Computed values

r2SCAN run on tetragonal Cu4 Pd8 Y1 in I4/mmm, (100)-oriented surface finished: fluorine adsorption energy calculated with the r²SCAN functional = -1.247 eV
r2SCAN run on monoclinic Al2 O15 Ti7 in C2/m, (100)-oriented surface, slab: large finished: fluorine adsorption energy calculated with the r²SCAN functional = -2.236 eV